DFT results

RhSF in P3m1, T/K = 300 by r2SCAN+rVV10 => lattice thermal conductivity within one 100 nm grain (a) 30 W/(m K), lattice thermal conductivity within one 100 nm grain (b) 30 W/(m K), lattice thermal conductivity within one 100 nm grain (c) 1.6 W/(m K)
Ti₅C₄N in Immm, (011) surface, Ti termination above C, Ti, C, Ti, C, Ti and C by r2SCAN => work function 3.20 eV
SrPdIO₆ in C2 by r2SCAN => mean field temperature 18 K, Curie Weiss temperature -15 K, magnon bandwidth 10 meV, fastest magnon speed 7.4 km/s
TiRh₂Zn in Fm3̄m by r2SCAN => reflectance (450 nm) 58 %, reflectance (550 nm) 43 %, reflectance (633 nm) 50 %, reflectance (650 nm) 52 %
TiIrO4 in Pc by r2SCAN shifted to the HSE06 gap => calculated onset above band gap 0.09 eV, onset of direct absorption at 10 per μm 1.19 eV, direct absorption at 589 nm 39 per μm, efficiency of an ideal solar cell 0.5 μm thick by direct absorption 29.8 %
R3c BaB2O4(11-20) on P63/mmc InSe(0001) by r2SCAN+rVV10 => work of separation 0.28 J/m², shortest distance across 2.97 Å, interface dipole -0.48 eV
CH₈BeF₄LiNO in P2₁/c by r2SCAN+rVV10 => nearest neighbours (O–H) 0.97 Å, nearest neighbours (N–H) 1.03 Å, nearest neighbours (C–H) 1.09 Å, nearest neighbours (Be–F) 1.52 Å, nearest neighbours (Li–F) 1.82 Å
SrNiO₂ in Cmcm by r2SCAN+U => bulk modulus 111 GPa
MgIrAl in P6̄2m by r2SCAN => interband ε2 (0.5 eV) 69, interband ε2 (0.75 eV) 49, interband ε2 (1 eV) 37, interband ε2 (1.25 eV) 38, interband ε2 (1.5 eV) 33, interband ε2 (2 eV) 23
Sr₂Ag₃ZnSn₄ in P4̄m2 by r2SCAN => resistivity times mean free path along worst axis 34.6 ×10⁻¹⁶ Ω m²
ErCuS₂ in Pnma, T/K = 300 by r2SCAN => frequency below which heat is carried in 100 nm grains (50%) 45 cm-1, frequency below which heat is carried in 100 nm grains (90%) 124 cm-1
CoMo₃ in C2/m by PBEsol => volume 14.2 Å³ per atom
YMgAu in P6̄2m by r2SCAN => mean Bader basin volume (Y) 17.2 Å³, mean Bader basin volume (Mg) 7.9 Å³, mean Bader basin volume (Au) 42.8 Å³
Ra₅SrO₆ in C2/m by r2SCAN => energy of formation -2.58 eV per atom
orthorhombic Y₂TiO₅ in Pnma, antisite yttrium on the titanium sublattice (Y(Ti)), in the growth regime where the defect forms most readily by r2SCAN with HSE06 band edges => formation energy with Fermi level in mid gap 1.13 eV
MnPdAsO₆ in C2/c by r2SCAN+U => gap slope with pressure 16.5 meV/GPa, calculated gap slope with log volume -2.71 eV, calculated least direct gap slope with log volume -3.10 eV, log moment slope with log volume 0.44, hydrostatic bulk modulus 165 GPa
VPt2Ag in P4/mmm by r2SCAN (remark: metallic, and in good metals electrons carry most of the heat) => bulk over shear modulus 2.47, longitudinal sound speed 4.30 km/s, transverse sound speed 2.21 km/s, mean sound speed 2.47 km/s, Debye temperature 297 K, minimum lattice thermal conductivity 0.79 W/(m K)
Y₂NbRu₂ in Immm, (101) surface, half a layer of Nb termination above Y by r2SCAN => tensile surface stress averaged over directions 2.0 N/m
Cs₂AuHCl₆ in I4/mmm by r2SCAN+rVV10 => mean electron mass 1.90 electron masses
Li3Cl2At in Imm2, +1.2% biaxial strain in the (001) plane by HISS => volume 24.8 Å³ per atom
Ca₂Fe₂Co₃C₄ in Fmmm by r2SCAN => unscreened plasma energy of free electrons 2.01 eV, least unscreened plasma energy over polarisations 1.77 eV, lowest plasmon 12.14 eV, sunlight absorbed by an opaque piece 50 %, daylight through a 10 nm film 25 %, width of hyperbolic range 0.00 eV
Ba₄Mn₃ZrO₁₂ in R3̄m, T/K = 600 by r2SCAN+U => frequency below which heat is carried in 100 nm grains (50%) 76 cm-1, frequency below which heat is carried in 100 nm grains (90%) 316 cm-1
Pb₅S₂I₆ in C2/m, nanosheet, thickness of 3 layers by rVV10 => cleavage energy 0.47 J/m²
YIrPO in P4/nmm by r2SCAN => quadrupole coupling size (O) 0.664 MHz, highest NQR line (O) 0.199 MHz